First-principles data

CuAsF6 (P-31c) was studied in r2SCAN, where its m$_h$* (ab plane) equals 25 m_0 and its m$_h$* along c equals 7.5 m_0.
Within r2SCAN+rVV10, HgSb2S4 (C2/m) is found to have a hole eff. mass (12° from bc-plane normal) of 1.1 m_0, an effective mass of holes in the b direction of 1.1 m_0 and a m$_h$* (12° from c) of 1.4 m_0.
SrLiSeCl (R$\bar{3}$m) was studied in r2SCAN+rVV10, where its m$_h$* (ab plane) equals 1.4 m_0.
BaVO$_6$As (P2$_1$/c) was studied in r2SCAN, where its effective mass of holes in the b direction equals 1.8 m_0, its hole eff. mass (4° from bc-plane normal) equals 4.3 m_0 and its m$_h$* (4° from c) equals 29 m_0.
the barium lead fluoride BaPbF$_4$ (P4/mmm) was studied in r2SCAN, where its m$_h$* (ab plane) equals 3.9 m_0 and its m$_h$* along c equals 2.4 m_0.
Within r2SCAN+U, Ni$_2$Mn$_3$SbP$_6$O$_{24}$ (P1) is found to have a hole effective mass along a direction 21° from [10$\bar{1}$] of 2.7 m_0, a hole effective mass along a direction 21° from [1$\bar{1}$1] of 2.9 m_0 and an effective hole mass along a direction 19 degrees from the crystallographic b axis of 4.3 m_0.
C$_{18}$H$_{17}$NO$_3$S (P$\bar{1}$) was studied in r2SCAN+rVV10, where its hole effective mass along a direction 20° from [11$\bar{1}$] equals 3.8 m_0, its hole effective mass along a direction 24° from [111] equals 7.9 m_0 and its hole effective mass along a direction 9° from [1$\bar{1}$0] equals 30 m_0.
CeYCl5 (P21/m) was studied in r2SCAN+U, where its effective hole mass along a direction 2° from the a axis equals 3.5 m_0, its effective mass of holes in the b direction equals 6.3 m_0 and its effective hole mass along a direction tilted 2° from the normal to the a–b plane equals 20 m_0.
HgS (Pmmn) was studied in r2SCAN+rVV10, where its a-axis hole mass m$_h$,a equals 0.13 m_0, its m$_h$* along c equals 0.78 m_0 and its effective mass of holes in the b direction equals 2.3 m_0.
Within r2SCAN+rVV10, Pt3TeS8 (R-3m) is found to have a m$_h$* (ab plane) of 3.6 m_0 and a m$_h$* along c of 2.3 m_0.
Within r2SCAN+rVV10, MgIBr (C2/m) is found to have an effective mass of holes in the b direction of 0.34 m_0, an effective hole mass along a direction tilted 10° from the normal to the a–b plane of 15 m_0 and an effective hole mass along a direction 10° from the a axis of 49 m_0.
Within r2SCAN+rVV10, C$_{20}$H$_{14}$F$_2$ (P2$_1$/c) is found to have a m$_h$* (3° from c) of 1.1 m_0, an effective mass of holes in the b direction of 2.1 m_0 and a hole eff. mass (3° from bc-plane normal) of 8.0 m_0.
the K-Sn-Bi compound KSnBi (P6$_3$mc) was studied in r2SCAN+rVV10, where its m$_h$* (ab plane) equals 0.41 m_0 and its m$_h$* along c equals 0.11 m_0.
Within r2SCAN+rVV10, the rubidium terbium actinium selenide Rb$_3$TbAc$_2$Se$_6$ (C2/m) is found to have an a-axis hole mass m$_h$,a of 0.87 m_0, an effective mass of holes in the b direction of 0.88 m_0 and a hole effective mass m$_h$* normal to the (001) plane of 3.4 m_0.
Within r2SCAN+rVV10, RbCsSiTe$_2$Se (C2/m) is found to have an effective mass of holes in the b direction of 1.1 m_0, an effective hole mass along a direction tilted 13° from the normal to the a–b plane of 2.0 m_0 and an effective hole mass along a direction 13° from the a axis of 6.0 m_0.
Within r2SCAN+U, the francium lithium tungsten oxide FrLiWO$_4$ (I$\bar{4}$) is found to have a m$_h$* (ab plane) of 5.1 m_0 and a m$_h$* along c of 5.7 m_0.
the lead chromium oxide Pb$_3$CrO$_6$ (Cmc2$_1$) was studied in r2SCAN+rVV10, where its m$_h$* along c equals 2.4 m_0, its effective mass of holes in the b direction equals 26 m_0 and its a-axis hole mass m$_h$,a equals 30 m_0.
Within r2SCAN, the lanthanum protactinium nitride LaPa$_3$N$_6$ (P2$_1$/m) is found to have an effective mass of holes in the b direction of 0.72 m_0, a hole eff. mass (2° from bc-plane normal) of 1.8 m_0 and a m$_h$* (2° from c) of 3.2 m_0.
Within r2SCAN+rVV10, ZnCaAsBr (R$\bar{3}$m) is found to have a m$_h$* (ab plane) of 0.48 m_0.
SrMn$_3$P$_4$O$_{14}$ (P2$_1$/c) was studied in r2SCAN+U, where its m$_h$* along c equals 7.5 m_0 and its effective mass of holes in the b direction equals 12 m_0.
Ni$_5$CrP$_6$O$_{24}$ (R3) was studied in r2SCAN+U, where its m$_h$* (ab plane) equals 25 m_0.
Within r2SCAN+rVV10, GaICl (C2/m) is found to have an effective hole mass along a direction 8° from the a axis of 0.48 m_0 and a hole mass m$_h$ (⊥ to that direction) of 2.2 m_0.
Within r2SCAN+rVV10, NaOsCl6 (R-3) is found to have a m$_h$* (ab plane) of 3.5 m_0 and a m$_h$* along c of 3.1 m_0.
hexagonal ZnRbF$_3$ (P6$_3$/mmc) was studied in r2SCAN, where its m$_h$* (ab plane) equals 5.3 m_0 and its m$_h$* along c equals 9.1 m_0.